According to r2SCAN meta-GGA, GaPtSr in Pnma, No. 62 has a density ρ of 8.92 g/cc, an energy of cohesion of 4.31 eV per atom and a total density of states (TDOS) at EF of 0.77 per eV per atom.
According to r²SCAN+rVV10, UCrBaO7 in Cmcm, No. 63 has a magnetic moment per atom of 0.00 Bohr magnetons per atom.
According to r2SCAN meta-GGA, LiB3C in Pnma has a density ρ of 2.19 g/cc, an energy relative to competing phases of 130 meV per atom and an energy of cohesion of 5.76 eV per atom.
According to r²SCAN+rVV10, Mg21Ba4Te5 in P321, No. 150 has a magnetic moment per atom of 0.00 Bohr magnetons per atom.